Simulation summary

[r²SCAN+rVV10] YAg₂Hg [Pmmn]: total spin moment = 0.00 μB/formula unit
[r²SCAN+rVV10] CrW₂Se₂S₄ [R3m]: total spin moment = 0.00 μB/formula unit
[DFT-r2SCAN] K₃Cu₈Te₂S₄ [C2/m]: total spin moment = 0.00 μB/formula unit
[DFT-r2SCAN] SrNi₄As₂ [R-3m]: total spin moment = 0.00 μB/formula unit
[r²SCAN+rVV10] Ge5Sb2Se8 [Cm]: total spin moment = 0.00 μB/formula unit
[DFT-PBE] LaMnMg₂ [P4/mmm] (remark: another spin order may be lower): total spin moment = 3.56 μB/formula unit
[AM05] Ti₂FeCo [P4/mmm]: total spin moment = 0.79 μB/formula unit
[DFT-r2SCAN] LiMnGe [P2₁/m]: total spin moment = 0.00 μB/formula unit
[r²SCAN+rVV10] V₂CP MAX phase: total spin moment = 0.00 μB/formula unit
[DFT-r2SCAN] CaCo₃ [R-3m]: total spin moment = 4.69 μB/formula unit
[DFT-r2SCAN] Zn₂MoPN₅ [Cc]: total spin moment = 0.00 μB/formula unit
[DFT-r2SCAN] Tl₂Th₂O₅ [C2/m]: total spin moment = 0.00 μB/formula unit
[DFT-r2SCAN] Pt2Al3Si [R3m]: total spin moment = 0.00 μB/formula unit
[DFT-PBE] Mo₃Fe₃Ga₂ [R-3m] (remark: another spin order may be lower): total spin moment = 3.44 μB/formula unit
[r²SCAN+rVV10] AlSbCl₈ [Cmcm]: total spin moment = 0.00 μB/formula unit
[DFT-r2SCAN] CaFeTaO₅ [C2/c]: total spin moment = 0.00 μB/formula unit